Computed values

Compound  Symmetry  Method  Result
YPt2Au3  Imm2, orthorhombic  r2SCAN meta-GGA  unit cell volume (Z = 2) 222.8 Å³
argutite (germanium oxide)  -  DFT (PBEsol)  cell volume (6 atoms) 56.55 Å³; volume per atom 9.426 Å³